{"compound": "cubic ZrCu2In", "space_group": "Fm-3m", "method": "PET-OMAD-S (machine-learned potential)", "unit cell volume (16 atoms) [Å³]": 255.2}
{"compound": "TiVC", "space_group": "Pmn21", "method": "r2SCAN+SOC", "unit cell volume (Z = 2) [Å³]": 71.98, "volume per atom [Å³]": 12.00}
{"compound": "CaC2-type LuC2", "space_group": "I4/mmm", "method": "PBE", "unit cell volume [Å³]": 77.04, "number of formula units Z": 2}
{"compound": "Ge4SSe3", "space_group": "P4/mmm", "method": "revTPSS", "unit cell volume (8 atoms) [Å³]": 171.6}
{"compound": "hexagonal Mg2Cu2PAs", "space_group": "P-6m2", "method": "r2SCAN", "unit cell volume [Å³]": 97.13, "number of formula units Z": 1}
{"compound": "Cu2Ga2SeS3", "space_group": "C2", "method": "PBEsol", "unit cell volume [Å³]": 304.3, "number of atoms in the cell": 16, "volume per atom [Å³]": 19.02}
{"compound": "hexagonal Au2TlSb", "space_group": "P-6m2", "method": "r2SCAN", "unit cell volume (4 atoms) [Å³]": 95.88}
{"compound": "orthorhombic Ti2TaAl5", "space_group": "Pmmm", "method": "PET-OMAD-S (machine-learned potential)", "unit cell volume [Å³]": 125.6, "number of formula units Z": 1}
{"compound": "monoclinic Ag3SbSe3", "space_group": "P21/c", "method": "r2SCAN", "unit cell volume (Z = 4) [Å³]": 689.9}
{"compound": "trigonal GaAl2N3", "space_group": "P3m1", "method": "LDA", "unit cell volume (6 atoms) [Å³]": 63.30}
{"compound": "Fe5Ge3", "space_group": "I4/mcm", "method": "SevenNet-l3i5 (machine-learned potential)", "unit cell volume (Z = 4) [Å³]": 407.7}
{"compound": "monoclinic MgHf2N", "space_group": "C2/m", "method": "PET-OMAD-S (machine-learned potential)", "unit cell volume (8 atoms) [Å³]": 133.8, "volume per atom [Å³]": 16.73}
{"compound": "AlPO4", "space_group": "Imm2", "method": "r2SCAN", "unit cell volume (Z = 6) [Å³]": 749.2, "volume per atom [Å³]": 20.81}
{"compound": "tetragonal CaMgBiF", "space_group": "P4/nmm", "method": "PBEsol", "unit cell volume (8 atoms) [Å³]": 175.5}
{"compound": "triclinic Bi9Se4S2", "space_group": "P-1", "method": "r2SCAN", "unit cell volume (15 atoms) [Å³]": 469.2, "volume per atom [Å³]": 31.28}
{"compound": "CsO2", "space_group": "Pnma", "method": "r2SCAN+U", "unit cell volume (Z = 4) [Å³]": 283.9}